Simulation summary

trigonal Sr2CaBi2 (P-3m1, trigonal), at 600 K
functional: r²SCAN+rVV10
a-axis lattice thermal conductivity of a single 100 nm grain: 0.58 W/(m·K)
lattice contribution to the thermal conductivity along b within one grain of size 100 nm: 0.58 W/(m·K)
intragranular κ_lat along the c axis (grain size 100 nm): 0.61 W/(m·K)

tetragonal HfZrMoZn(110) surface (P4mm, tetragonal), 11.9 Å film
functional: r²SCAN-L
remark: doubtful: it includes the strain energy of another functional's geometry
surface energy per unit area: 1.88 J/m^2

CuNiPtO4 (Imma)
functional: r²SCAN+U
N(E_F) with SOC: 0.41 per eV per atom

MgZn2Se3 (Imm2)
functional: r²SCAN+rVV10
cell volume per atom: 23.6 Å³ per atom

monoclinic ordered Mo0.75W0.25O3 (Cm, monoclinic)
functional: HISS
calculated E_g: 2.95 eV

monoclinic Mg2Zn2Ga3 (C2/m, monoclinic)
functional: r2SCAN
bare plasma frequency ω_pl: 7.95 eV
Fermi velocity v_F (rms): 11.7 ×10⁵ m/s
bulk resistivity × electron mean free path: 9.53 ×10⁻¹⁶ Ω m²
plasma frequency along the direction where it is lowest: 5.81 eV
highest plasma frequency ω_p in any direction: 8.91 eV
product of bulk resistivity and mean free path (ρ_0λ) along the optimal axis: 7.70 ×10⁻¹⁶ Ω m²

tetragonal BaSmCuO2(BO3) (P4bm, tetragonal)
functional: r2SCAN
electron effective mass: 1.00 m₀

NdPmBr3 (C2/m)
functional: r²SCAN+rVV10
electron effective mass: 1.50 m₀

orthorhombic Pb2HgTe3 (Immm, orthorhombic)
functional: r2SCAN
cell length a: 4.534 Å
b-axis lattice constant: 6.440 Å
c: 13.43 Å
ρ: 8.448 g/cm³
average nearest-neighbour interatomic distance: 3.149 Å

monoclinic Ga2Si2O7 (C2/c, monoclinic)
functional: HSE06
calculated E_g: 5.94 eV

rhombohedral Ga6AlAsSb6 (R3m, rhombohedral), at 1 GPa
functional: r2SCAN
electronic density of states near the Fermi level (within about 0.4 eV): 0.044 states/eV per atom

tetragonal RaHCl (P4/nmm, tetragonal)
functional: r²SCAN with spin–orbit coupling
VB spin splitting: 0.00 meV
valence-band spin-splitting coefficient α: 0.00 eV Å
spin splitting of the conduction band: 0.00 meV
CB spin-splitting coefficient α: 0.00 eV Å

orthorhombic La2AgScSe5 (Cmc2_1, orthorhombic)
functional: r²SCAN+rVV10
m*_DOS (electrons): 1.1 m₀
N_c at room temperature: 2.8e+19 per cm³
gap to the next-higher conduction band: 0.38 eV
hole eff. mass: 0.51 m₀
hole DOS mass m_dh: 0.63 m₀
valence-band effective DOS at room temperature: 1.3e+19 per cm³

monoclinic Cs4WS5 (P2_1/m, monoclinic)
functional: DD-RSH-CAM with spin-orbit coupling
calculated bandgap difference (lowest direct − fundamental, DD-RSH-CAM): 0.08 eV

Sn0.53Ga0.25In0.22O1.765 glass
functional: r²SCAN with HSE06's shift
remark: a learned potential made the glass
real part of the refractive index at 633 nm: 2.054

monoclinic CaB2O4 (Cc, monoclinic)
functional: r2SCAN
n(B 2p) per atom summed over filled states: 1.1
occupied B 2p band centre relative to the VBM: -4.97 eV
n(O 2p) per atom summed over filled states: 5.0
occupied O 2p band centre relative to the VBM: -2.74 eV

monoclinic YBiO4 (P2/c, monoclinic)
functional: ensemble Monte Carlo (on r²SCAN's valleys corrected by HSE06)
maximum of the electron velocity–field curve: 1.81 10⁷ cm/s
field strength at which the electron drift velocity rises to 90% of its maximum: 270 kV/cm
MC-simulated electron mobility μ_n along the applied field: 130 cm²/Vs
mean electron energy ⟨E⟩ (F = 300 kV/cm): 0.162 eV
average electron transit velocity for the first 50 nm traveled in a 300 kV/cm field: 1.66 10⁷ cm/s
v_drift (electrons, F = 300 kV/cm): 1.69 10⁷ cm/s

SrMg2Pt3 (P6/mmm)
functional: r2SCAN
imaginary part of the dielectric constant due to interband transitions at 0.5 eV: 21
imaginary part of the dielectric constant due to interband transitions at 0.75 eV: 25
imaginary part of the dielectric constant due to interband transitions at 1 eV: 36
imaginary part of the dielectric constant due to interband transitions at 1.25 eV: 21
imaginary part of the dielectric constant due to interband transitions at 1.5 eV: 14
imaginary part of the dielectric constant due to interband transitions at 2 eV: 14

tetragonal LaMnFeP2 (I-4m2, tetragonal)
functional: r2SCAN
elastic constant C11: 172 GPa
elastic constant C12: 45.2 GPa
elastic constant C13: 59.2 GPa
elastic constant C33: 88.7 GPa
elastic constant C44: 50.2 GPa
elastic constant C66: 63.9 GPa

tetragonal Ga2Al (P4/mmm, tetragonal)
functional: r2SCAN
remark: metallic, and in good metals electrons carry most of the heat
bulk modulus divided by modulus of rigidity: 7.55
longitudinal acoustic velocity: 3.68 km/s
S-wave velocity V_S: 1.23 km/s
average speed of sound: 1.40 km/s
Θ_D: 160 K
glass limit of κ_lat: 0.50 W/(m·K)

Sr3La3AlGa2Si3 (C2)
functional: PBEsol
electronic density of states near the Fermi level (within about 0.4 eV): 0.684 states/eV per atom

monoclinic Pt2CuSi4 (Cc, monoclinic)
functional: r2SCAN
N(E_F): 0.23 per eV per atom

Sc5Al3N8 (Pmmm)
functional: GW (G₀W₀@HSE06)
calculated minimum direct band gap: 1.680 eV

orthorhombic Pd2Pt6In (Imm2, orthorhombic)
functional: r2SCAN
cell volume per atom: 15.6 Å³ per atom